Formula, Space group, Theory, Remark, Result
Zn3Cu2Ir3, "Immm, orthorhombic", r2SCAN meta-GGA, -, unit-cell volume (16 atoms) 211.2 Å³
Ti6Si2P, "P-62m, hexagonal", r2SCAN meta-GGA, -, conventional cell volume (Z = 1) 137.6 Å³
Y2La4B2N7, "C2/m, monoclinic", r2SCAN+rVV10, -, conventional cell volume 442.8 Å³; number of atoms in the cell 30
InAu4Dy, "F-43m, cubic", DFT (PBE), -, cell volume V (Z = 4) 496.6 Å³
Mg8S6SeTe, "Cm, monoclinic", SevenNet-l3i5+D3(BJ) (machine-learned potential), -, unit cell volume 762.6 Å³; number of atoms in the cell 32; volume per atom 23.83 Å³
Fe2Mn4Li3O12, "P-1, triclinic", r2SCAN meta-GGA, -, unit cell volume 419.6 Å³; number of formula units Z 2
TiZr2HfO8, "Pmm2, orthorhombic", CHGNet 0.3.0 (machine-learned potential), -, conventional cell volume 129.5 Å³; number of formula units Z 1
AgGa, R-3m, DFT (PBEsol), -, "volume of the conventional unit cell (hexagonal axes, 6 atoms) 99.41 Å³"
Cr3Si-type Mo3Si, -, DFT (PBEsol), -, volume of the unit cell (Z = 2) 114.8 Å³
GaMgNd, "P-62m, hexagonal", r2SCAN meta-GGA, -, conventional cell volume (Z = 3) 217.8 Å³
BiTiBaNaO6, "F-43m, cubic", r2SCAN meta-GGA, -, unit cell volume 532.7 Å³; number of atoms in the cell 40; volume per atom 13.32 Å³
Zr4P2SeS3, "Pm, monoclinic", DFT-LDA, -, cell volume 199.5 Å³; number of atoms in the cell 10
Mg2GeO4, "I-42d, tetragonal", rigid-ion Morse (force field), -, unit-cell volume 346.0 Å³; number of atoms in the cell 28
Zn2Be2STe3, "Pmm2, orthorhombic", MACE-MPA-0 (machine-learned potential), -, conventional cell volume (8 atoms) 191.2 Å³
CrOF2, "P4/mmm, tetragonal", DFT (PBEsol), not the ground state, unit cell volume (Z = 1) 50.97 Å³
honeycomb IrNa2O3, -, DFT (PBE), -, conventional cell volume (24 atoms) 281.3 Å³
MgTi4Rh5, P4/mmm, r2SCAN meta-GGA, -, volume of the conventional unit cell 148.0 Å³; number of atoms in the cell 10
Ba2MnO3, C2/c, r2SCAN+U, -, cell volume V 856.3 Å³; number of atoms in the cell 48
UBaCl6, "R-3, rhombohedral", r2SCAN+U, -, unit cell volume (hexagonal axes) 815.0 Å³; number of formula units Z 3
B2 MnNi, "Pm-3m, cubic", PET-OMat-S (machine-learned potential), -, cell volume 24.71 Å³; number of formula units Z 1; volume per atom 12.35 Å³
1T-HfSe2, "P-3m1, trigonal", r2SCAN+D3(BJ), -, conventional cell volume 75.24 Å³; number of atoms in the cell 3; volume per atom 25.08 Å³
NbHfC2, "P4/mmm, tetragonal", DFT (PBEsol), -, conventional cell volume 46.22 Å³; number of atoms in the cell 4; volume per atom 11.55 Å³
Co3NP, "Cmcm, orthorhombic", DFT (PBEsol), -, cell volume 186.6 Å³; number of formula units Z 4; volume per atom 9.331 Å³
WAlO5, "P-3, trigonal", r2SCAN+rVV10, -, cell volume V 624.4 Å³; number of atoms in the cell 56; volume per atom 11.15 Å³